Nb5V (space group C2/m, #12) by PET-OMAD-S (machine-learned potential) => unit cell volume 201.8 Å³, number of atoms in the cell 12, volume per atom 16.82 Å³
FeTl12 (space group Im-3, #204) by DFT (r2SCAN) => volume of the conventional unit cell (26 atoms) 743.6 Å³
MgHfPt2 (space group Fm-3m, #225) by DFT (r2SCAN) => unit cell volume 272.0 Å³, number of atoms in the cell 16
La3RhS2 (space group I4/mmm, #139) by r²SCAN+SOC => cell volume 313.0 Å³, number of atoms in the cell 12